First-principles data

* Be5Se2Te3 (No. 5): r²SCAN+rVV10 bulk modulus 68 GPa
* Mn2O6V (No. 136): r²SCAN+U shifted to the HSE06 gap refractive index at long wavelengths 3.02, electronic permittivity 9.14, refractive index at 589 nm 2.78, birefringence at long wavelengths 0.013, birefringence at 589 nm 0.900, onset of direct absorption at 1 per μm 1.69 eV